Simulation summary

B2BaHfO6 (R-3c), substitutional beryllium impurity at the boron site (BeB) / r2SCAN with HSE06 band edges (remark: further charges may be stable) / zero-phonon energy for electron capture at a centre of charge 0: 5.24 eV / reorganisation energy λ for electron capture by a centre of charge 0: 1.48 eV / avg. phonon energy (e⁻ capture at q = 0): 64 meV / lower bound on the Huang–Rhys factor S for electron capture in charge state 0: 23.0 / classical energy barrier to non-radiative electron capture by the defect in charge state 0: 2.39 eV / luminescence band maximum for radiative capture of an electron by the defect with charge 0: 3.76 eV
rutile tin dioxide (P4_2/mnm), substitutional cadmium impurity at the tin site (CdSn) / DD-RSH-CAM (remark: further charges may be stable) / zero-phonon energy for electron capture at a centre of charge -1: 2.18 eV / reorganisation energy λ for electron capture by a centre of charge -1: 0.66 eV / avg. phonon energy (e⁻ capture at q = -1): 66 meV / lower bound on the Huang–Rhys factor S for electron capture in charge state -1: 10.0 / classical energy barrier to non-radiative electron capture by the defect in charge state -1: 0.87 eV / luminescence band maximum for radiative capture of an electron by the defect with charge -1: 1.52 eV
Li4Ta3NbO12 (R3), O vacancy, site 9b at 0.05 0.34 0.61 / r2SCAN with HSE06 band edges (remark: further charges may be stable) / ZPL (h⁺ capture at q = +1): 4.04 eV / relaxation energy for hole capture in charge state +1: 1.15 eV / average phonon energy ⟨ħω⟩ for hole trapping at a defect of charge +1: 65 meV / Huang–Rhys factor S (lower bound, hole capture, q = +1): 17.6 / classical activation energy for non-radiative capture of a hole by the defect with charge +1: 1.82 eV / luminescence peak if a centre of charge +1 captures a hole radiatively: 2.89 eV
m-hafnium oxide, molybdenum interstitial (Mo_i) / r2SCAN with HSE06 band edges (remark: further charges may be stable) / zero-phonon energy for electron capture at a centre of charge +3: 3.00 eV / reorganisation energy λ for electron capture by a centre of charge +3: 1.73 eV / avg. phonon energy (e⁻ capture at q = +3): 43 meV / classical energy barrier to non-radiative electron capture by the defect in charge state +3: 0.23 eV / luminescence band maximum for radiative capture of an electron by the defect with charge +3: 1.26 eV / 300 K emission peak width (FWHM) for capture of a CBM electron by the +3 charge state: 0.78 eV
geikielite (magnesium titanate), substitutional fluorine impurity at the oxygen site (FO) / r2SCAN with HSE06 band edges (remark: further charges may be stable) / ZPL (h⁺ capture at q = 0): 4.02 eV / relaxation energy for hole capture in charge state 0: 0.98 eV / average phonon energy ⟨ħω⟩ for hole trapping at a defect of charge 0: 73 meV / Huang–Rhys factor S (lower bound, hole capture, q = 0): 13.5 / classical activation energy for non-radiative capture of a hole by the defect with charge 0: 2.36 eV / luminescence peak if a centre of charge 0 captures a hole radiatively: 3.04 eV
As2O8SrZn2 (P2_1/c), substitutional silicon impurity at the arsenic site (SiAs), on the 4e position, fractional coordinates 0.06, 0.08, 0.75 / r2SCAN with HSE06 band edges (remark: further charges may be stable) / zero-phonon energy for electron capture at a centre of charge 0: 3.04 eV / reorganisation energy λ for electron capture by a centre of charge 0: 1.29 eV / avg. phonon energy (e⁻ capture at q = 0): 61 meV / lower bound on the Huang–Rhys factor S for electron capture in charge state 0: 21.1 / classical energy barrier to non-radiative electron capture by the defect in charge state 0: 0.59 eV / luminescence band maximum for radiative capture of an electron by the defect with charge 0: 1.74 eV
Cu2MgSnTe4 (I-42m), substitutional antimony impurity at the tin site (SbSn) / r2SCAN+rVV10 with HSE06 band edges / zero-phonon energy for electron capture at a centre of charge +1: 0.52 eV / reorganisation energy λ for electron capture by a centre of charge +1: 0.11 eV / avg. phonon energy (e⁻ capture at q = +1): 17 meV / lower bound on the Huang–Rhys factor S for electron capture in charge state +1: 6.3 / classical energy barrier to non-radiative electron capture by the defect in charge state +1: 0.38 eV / luminescence band maximum for radiative capture of an electron by the defect with charge +1: 0.41 eV
zinc cyanamide (ZnCN2) (I-42d), substitutional lithium impurity at the zinc site (LiZn) / DD-RSH-CAM (remark: further charges may be stable) / zero-phonon energy for electron capture at a centre of charge 0: 4.79 eV / reorganisation energy λ for electron capture by a centre of charge 0: 1.02 eV / avg. phonon energy (e⁻ capture at q = 0): 44 meV / lower bound on the Huang–Rhys factor S for electron capture in charge state 0: 23.3 / classical energy barrier to non-radiative electron capture by the defect in charge state 0: 3.51 eV / luminescence band maximum for radiative capture of an electron by the defect with charge 0: 3.78 eV
AlLa2O6Sc (P2_1/c), substitutional magnesium impurity at the scandium site (MgSc) / r2SCAN with HSE06 band edges / zero-phonon energy for electron capture at a centre of charge 0: 5.19 eV / reorganisation energy λ for electron capture by a centre of charge 0: 0.86 eV / avg. phonon energy (e⁻ capture at q = 0): 58 meV / lower bound on the Huang–Rhys factor S for electron capture in charge state 0: 14.7 / classical energy barrier to non-radiative electron capture by the defect in charge state 0: 5.49 eV / luminescence band maximum for radiative capture of an electron by the defect with charge 0: 4.33 eV
O2RbTm (R-3m), vacant rubidium site (VRb) / r2SCAN with HSE06 band edges (remark: further charges may be stable) / zero-phonon energy for electron capture at a centre of charge 0: 4.29 eV / reorganisation energy λ for electron capture by a centre of charge 0: 0.94 eV / avg. phonon energy (e⁻ capture at q = 0): 42 meV / lower bound on the Huang–Rhys factor S for electron capture in charge state 0: 22.5 / classical energy barrier to non-radiative electron capture by the defect in charge state 0: 2.96 eV / luminescence band maximum for radiative capture of an electron by the defect with charge 0: 3.35 eV
AsBaLi (P-6m2), lithium interstitial (Li_i) / r2SCAN+rVV10 with HSE06 band edges (remark: further charges may be stable) / ZPL (h⁺ capture at q = 0): 0.91 eV / relaxation energy for hole capture in charge state 0: 0.24 eV / average phonon energy ⟨ħω⟩ for hole trapping at a defect of charge 0: 33 meV / Huang–Rhys factor S (lower bound, hole capture, q = 0): 7.2 / classical activation energy for non-radiative capture of a hole by the defect with charge 0: 0.47 eV / luminescence peak if a centre of charge 0 captures a hole radiatively: 0.67 eV
Br6SrTh (Pmma), vacant bromine site (VBr), Wyck. 2f, x/a = 0.25, y/b = 0.5, z/c = 0.05 / r2SCAN+rVV10 with HSE06 band edges (remark: further charges may be stable) / ZPL (h⁺ capture at q = 0): 3.13 eV / relaxation energy for hole capture in charge state 0: 0.56 eV / average phonon energy ⟨ħω⟩ for hole trapping at a defect of charge 0: 16 meV / Huang–Rhys factor S (lower bound, hole capture, q = 0): 34.2 / classical activation energy for non-radiative capture of a hole by the defect with charge 0: 2.95 eV / luminescence peak if a centre of charge 0 captures a hole radiatively: 2.57 eV
copper zinc silicon sulfide (Cu2ZnSiS4) (Pc), substitutional phosphorus impurity at the silicon site (PSi) / r2SCAN with HSE06 band edges / ZPL (h⁺ capture at q = 0): 1.66 eV / relaxation energy for hole capture in charge state 0: 0.48 eV / average phonon energy ⟨ħω⟩ for hole trapping at a defect of charge 0: 30 meV / Huang–Rhys factor S (lower bound, hole capture, q = 0): 16.1 / classical activation energy for non-radiative capture of a hole by the defect with charge 0: 0.71 eV / luminescence peak if a centre of charge 0 captures a hole radiatively: 1.17 eV
Ag2CdSiSe4 (I-42m), Se on Cd's site / r2SCAN+rVV10 with HSE06 band edges (remark: further charges may be stable) / ZPL (h⁺ capture at q = -1): 0.90 eV / relaxation energy for hole capture in charge state -1: 0.42 eV / average phonon energy ⟨ħω⟩ for hole trapping at a defect of charge -1: 8 meV / classical activation energy for non-radiative capture of a hole by the defect with charge -1: 0.14 eV / luminescence peak if a centre of charge -1 captures a hole radiatively: 0.48 eV / full width at half maximum of the emission band at 300 K for hole capture at charge -1: 0.35 eV
C11H13ClN2O2 (P2_1), vacant oxygen site (VO), Wyck. 2a, frac. coords. 0.41 0.95 0.15 / r2SCAN+rVV10 with HSE06 band edges / ZPL (h⁺ capture at q = -1): 3.89 eV / relaxation energy for hole capture in charge state -1: 0.68 eV / average phonon energy ⟨ħω⟩ for hole trapping at a defect of charge -1: 132 meV / classical activation energy for non-radiative capture of a hole by the defect with charge -1: 3.82 eV / luminescence peak if a centre of charge -1 captures a hole radiatively: 3.22 eV / full width at half maximum of the emission band at 300 K for hole capture at charge -1: 0.71 eV
Ag2HgS4Si (I-42m), sulfur antisite on the silicon site (SSi) / r2SCAN with HSE06 band edges / zero-phonon energy for electron capture at a centre of charge +1: 0.92 eV / reorganisation energy λ for electron capture by a centre of charge +1: 0.28 eV / avg. phonon energy (e⁻ capture at q = +1): 25 meV / classical energy barrier to non-radiative electron capture by the defect in charge state +1: 0.36 eV / luminescence band maximum for radiative capture of an electron by the defect with charge +1: 0.64 eV / 300 K emission peak width (FWHM) for capture of a CBM electron by the +1 charge state: 0.30 eV
zinc oxalate (ZnC2O4) (P2_1/c), hydrogen interstitial (H_i) / r2SCAN with HSE06 band edges / ZPL (h⁺ capture at q = -1): 2.95 eV
GeO6Te2 (P2_1/c), substitutional promethium impurity at the tellurium site (PmTe) / r2SCAN with HSE06 band edges (remark: further charges may be stable) / zero-phonon energy for electron capture at a centre of charge 0: 3.84 eV / reorganisation energy λ for electron capture by a centre of charge 0: 1.23 eV / avg. phonon energy (e⁻ capture at q = 0): 49 meV / lower bound on the Huang–Rhys factor S for electron capture in charge state 0: 25.0 / classical energy barrier to non-radiative electron capture by the defect in charge state 0: 1.38 eV / luminescence band maximum for radiative capture of an electron by the defect with charge 0: 2.61 eV
Na2O2Pd (Immm), palladium antisite on the sodium site (PdNa) / r2SCAN with HSE06 band edges / ZPL (h⁺ capture at q = -1): 1.77 eV / relaxation energy for hole capture in charge state -1: 0.37 eV / average phonon energy ⟨ħω⟩ for hole trapping at a defect of charge -1: 38 meV / luminescence peak if a centre of charge -1 captures a hole radiatively: 1.40 eV
Zn2TeS (Cm), Te on Zn's site, site 2a at 0.23 0 0.75 / r2SCAN with HSE06 band edges / ZPL (h⁺ capture at q = -1): 1.21 eV / relaxation energy for hole capture in charge state -1: 0.54 eV / average phonon energy ⟨ħω⟩ for hole trapping at a defect of charge -1: 12 meV / classical activation energy for non-radiative capture of a hole by the defect with charge -1: 0.21 eV / luminescence peak if a centre of charge -1 captures a hole radiatively: 0.67 eV / full width at half maximum of the emission band at 300 K for hole capture at charge -1: 0.40 eV
calcium magnesium metasilicate (CaMgSi2O6) (C2/c), vacant oxygen site (VO), Wyckoff site 8f, x = 0.13, y = 0.1, z = 0.69 / r2SCAN with HSE06 band edges (remark: further charges may be stable) / ZPL (h⁺ capture at q = 0): 3.48 eV / relaxation energy for hole capture in charge state 0: 2.03 eV / average phonon energy ⟨ħω⟩ for hole trapping at a defect of charge 0: 57 meV / Huang–Rhys factor S (lower bound, hole capture, q = 0): 35.8 / classical activation energy for non-radiative capture of a hole by the defect with charge 0: 0.26 eV / luminescence peak if a centre of charge 0 captures a hole radiatively: 1.45 eV
scandium aluminate perovskite, scandium antisite on the aluminum site (ScAl) / r2SCAN with HSE06 band edges / ZPL (h⁺ capture at q = -1): 5.90 eV / relaxation energy for hole capture in charge state -1: 0.54 eV / average phonon energy ⟨ħω⟩ for hole trapping at a defect of charge -1: 79 meV / Huang–Rhys factor S (lower bound, hole capture, q = -1): 6.9 / classical activation energy for non-radiative capture of a hole by the defect with charge -1: 13.18 eV / luminescence peak if a centre of charge -1 captures a hole radiatively: 5.36 eV
ordered Mg0.4Cd0.6Se (I-4m2), cadmium antisite on the selenium site (CdSe), Wyckoff position 2c at (0, 0.5, 0.25) / r2SCAN+rVV10 with HSE06 band edges / ZPL (h⁺ capture at q = +1): 1.43 eV / relaxation energy for hole capture in charge state +1: 0.41 eV / average phonon energy ⟨ħω⟩ for hole trapping at a defect of charge +1: 16 meV / Huang–Rhys factor S (lower bound, hole capture, q = +1): 25.3 / classical activation energy for non-radiative capture of a hole by the defect with charge +1: 0.63 eV / luminescence peak if a centre of charge +1 captures a hole radiatively: 1.02 eV
barium magnesium fluoride (BaMgF4) (Cmc2_1), substitutional lithium impurity at the magnesium site (LiMg) / r2SCAN with HSE06 band edges / zero-phonon energy for electron capture at a centre of charge 0: 7.82 eV / reorganisation energy λ for electron capture by a centre of charge 0: 2.74 eV / avg. phonon energy (e⁻ capture at q = 0): 50 meV / lower bound on the Huang–Rhys factor S for electron capture in charge state 0: 55.1 / classical energy barrier to non-radiative electron capture by the defect in charge state 0: 2.35 eV / luminescence band maximum for radiative capture of an electron by the defect with charge 0: 5.08 eV